Calculated properties

Hg2CdZnS4 (001) (I-42m) (half a layer of Hg termination above 2 S) was studied in r²SCAN, where its surface energy equals 0.25 J/m2.